[PBEsol] NbFeSr₂O₆ (P2₁/c) (remark: not the ground state): cell volume = 246.6 Å³, number of formula units Z = 2
[PET-OMat-S (machine-learned potential)] Pb₂Fe₃Ge (P-6m2): cell volume (Z = 1) = 108.6 Å³
[PET-OMat-S (machine-learned potential)] VCa₃O₄ (Pm-3m): cell volume (Z = 1) = 106.1 Å³
[r2SCAN+rVV10] InZr₃N (Pm-3m): cell volume = 90.91 Å³, number of atoms in the cell = 5
[r2SCAN+rVV10] Zn₂Cd₂TeSe₃ (C2): cell volume = 426.4 Å³, number of formula units Z = 2, volume per atom = 26.65 Å³
[r2SCAN+rVV10] MgB12 (Fm-3m): cell volume (52 atoms) = 407.7 Å³, volume per atom = 7.840 Å³
[r2SCAN] AlAgTi (Cmcm): cell volume (12 atoms) = 196.0 Å³
[PBEsol] In5Al3N8 (C2/m): cell volume = 351.9 Å³, number of atoms in the cell = 32
[r2SCAN] Ga₅CuZr₂ (I4/mmm): cell volume = 261.6 Å³, number of formula units Z = 2
[rev-vdW-DF2] PbSnSeTe (P4/nmm): cell volume = 246.1 Å³, number of formula units Z = 2, volume per atom = 30.76 Å³
[PBE] Hg₃ZnTe₄ (Cm): cell volume = 563.9 Å³, number of formula units Z = 2, volume per atom = 35.24 Å³
[PBEsol] SMoO6 (P4212): cell volume (16 atoms) = 216.9 Å³, volume per atom = 13.55 Å³
[optB86b-vdW] Li₄K₂O₃ (I4/mmm): cell volume (18 atoms) = 206.6 Å³
[r2SCAN+rVV10] Nb₂SeS₂ (P-3m1): cell volume = 98.20 Å³, number of formula units Z = 1
[PBE] Sn₂GeC (Pm): cell volume (16 atoms) = 345.2 Å³
[SevenNet-0 (machine-learned potential)] Al₄In₃As₄Sb₃ (R3m): cell volume (hexagonal axes, 42 atoms) = 1213 Å³